DFT results

crystal	space group	theory	volume [Å³/atom]
monoclinic NaNiFeO3	P2_1/m	r²SCAN	10